Calculations on MgAl$_{2}$Te$_{4}$ [Amm2, no. 38] with r2SCAN+rVV10 yield a mass density of 4.33 g/cm^3, an energy above the convex hull of competing phases of 51 meV per atom and a cohesive energy of 3.40 eV per atom.